With r2SCAN+SOC, we obtain for δ-niobium nitride a unit cell volume (Z = 4) of 85.83 Å³ and a volume per atom of 10.73 Å³.

With PBEsol, we obtain for NbMo2N3 (space group P-3m1) a cell volume of 120.3 Å³ and a number of atoms in the cell of 12.